DFT results

At the r2SCAN level, AlTiGeF9 (F23) shows a cell volume (192 atoms) of 3020 Å³.